| compound | space group | functional | energy of mixing from KCaAs and KCaP in the P4/nmm structure [meV/atom] | hole mass (harmonic mean over directions) [m_e] |
|---|---|---|---|---|
| K4Ca4AsP3 | I4mm | GGA-PBEsol | 0.773 | 1.188 |